DFT results

## rhombohedral KBiZr2O6 (#146)
HSE results
unit cell volume (hexagonal axes): 430.8 Å³
number of formula units Z: 3
volume per atom: 14.36 Å³

## orthorhombic GdSI (#59)
GGA-PBE results
volume of the unit cell (6 atoms): 239.3 Å³
volume per atom: 39.89 Å³

## tetragonal SrPtPdGa2 (#119)
SOGGA results
conventional cell volume (Z = 2): 190.5 Å³
volume per atom: 19.05 Å³

## orthorhombic Al2PbSnO6 (#25)
GGA-PBEsol results
volume of the unit cell: 177.0 Å³
number of atoms in the cell: 10

## monoclinic RbAgZrSe2S (#11)
r2SCAN+rVV10 results
conventional cell volume: 307.1 Å³
number of atoms in the cell: 12

## monoclinic MnPtGeSi (#4)
GGA-PBEsol results
unit cell volume (Z = 2): 109.8 Å³
volume per atom: 13.73 Å³

## tetragonal CoPtCu2 (#99)
MACE-MPA-0 (machine-learned potential) results
cell volume V: 51.35 Å³
number of atoms in the cell: 4

## TiNbTaAl5 (P4/mmm)
GGA-PBEsol results
unit cell volume (8 atoms): 127.8 Å³
volume per atom: 15.98 Å³

## monoclinic SiGe7 (#8)
GGA-PBEsol results
cell volume: 360.6 Å³
number of atoms in the cell: 16

## Hg3S2Se (P63mc)
GGA-PBEsol results
unit cell volume (12 atoms): 320.1 Å³

## KAlSbH (R3m)
LDA results
unit cell volume (hexagonal axes, Z = 3): 291.7 Å³

## tetragonal La2ZnO4 (#139)
PET-OMat-S (machine-learned potential) results
unit-cell volume: 208.4 Å³
number of atoms in the cell: 14